ZnIrY₂ (Amm2) by r²SCAN → reflectivity (450 nm) 51 %, reflectivity (550 nm) 52 %, reflectivity (633 nm) 53 %, reflectivity (650 nm) 55 %
In₇Zn₄La₃ (C2/m) by r²SCAN → reflectivity (450 nm) 59 %, reflectivity (550 nm) 60 %, reflectivity (633 nm) 63 %, reflectivity (650 nm) 63 %
ZnBa₂N (Pnma) by r2SCAN+rVV10 → reflectivity (450 nm) 29 %, reflectivity (550 nm) 28 %, reflectivity (633 nm) 30 %, reflectivity (650 nm) 29 %
TaAl3 (Pmmn) by r²SCAN → reflectivity (450 nm) 56 %, reflectivity (550 nm) 54 %, reflectivity (633 nm) 53 %, reflectivity (650 nm) 53 %
PdGa4Al (I4/mcm) by r²SCAN → reflectivity (450 nm) 74 %, reflectivity (550 nm) 71 %, reflectivity (633 nm) 70 %, reflectivity (650 nm) 69 %
NiCaSi (P2₁/c) by r²SCAN → reflectivity (450 nm) 48 %, reflectivity (550 nm) 53 %, reflectivity (633 nm) 53 %, reflectivity (650 nm) 53 %
Ti₆C₂O₂N (C2/m) by r²SCAN → reflectivity (450 nm) 49 %, reflectivity (550 nm) 57 %, reflectivity (633 nm) 59 %, reflectivity (650 nm) 60 %
LaAgZn2 (Fm-3m) by r²SCAN → reflectivity (450 nm) 54 %, reflectivity (550 nm) 61 %, reflectivity (633 nm) 62 %, reflectivity (650 nm) 62 %
Ba2Ir3CuSn4 (P-4m2) by r²SCAN → reflectivity (450 nm) 42 %, reflectivity (550 nm) 56 %, reflectivity (633 nm) 55 %, reflectivity (650 nm) 55 %
HfZr3P4 (Pm-3m) by r²SCAN → reflectivity (450 nm) 39 %, reflectivity (550 nm) 36 %, reflectivity (633 nm) 38 %, reflectivity (650 nm) 43 %
AlAgMgLa (F4̄3m) by r²SCAN → reflectivity (450 nm) 60 %, reflectivity (550 nm) 60 %, reflectivity (633 nm) 57 %, reflectivity (650 nm) 57 %
β-nickel monoaluminide by r²SCAN → reflectivity (450 nm) 51 %, reflectivity (550 nm) 35 %, reflectivity (633 nm) 30 %, reflectivity (650 nm) 31 %
PdIrHfMg (F4̄3m) by r²SCAN → reflectivity (450 nm) 36 %, reflectivity (550 nm) 41 %, reflectivity (633 nm) 59 %, reflectivity (650 nm) 62 %
Cu₄TiMg₂Sc (P4/mmm) by r²SCAN → reflectivity (450 nm) 43 %, reflectivity (550 nm) 48 %, reflectivity (633 nm) 51 %, reflectivity (650 nm) 52 %
Bi₂SnLa₄Te (I4̄m2) by r2SCAN+rVV10 → reflectivity (450 nm) 37 %, reflectivity (550 nm) 36 %, reflectivity (633 nm) 36 %, reflectivity (650 nm) 36 %
Zn₂Ag₇Sr₃ (R3̄m) by r²SCAN → reflectivity (450 nm) 73 %, reflectivity (550 nm) 77 %, reflectivity (633 nm) 77 %, reflectivity (650 nm) 78 %